Calculations on the (0 0 1) surface of Ru3Rh (space group C2/m, monoclinic) (slab: large) with r2SCAN meta-GGA yield a r²SCAN adsorption energy of F of -0.22 eV.